First-principles data

- PtP2O6F2 (space group P-3): r²SCAN+rVV10 rms displacement at 298 K (F, c) 0.093 Å, rms displacement at 298 K (F, perpendicular to c) 0.125 Å
- Ba2LaF6 (space group Immm): DFT (r2SCAN) rms displacement at 298 K (F, a) 0.119 Å, rms displacement at 298 K (F, b) 0.109 Å, rms displacement at 298 K (F, c) 0.117 Å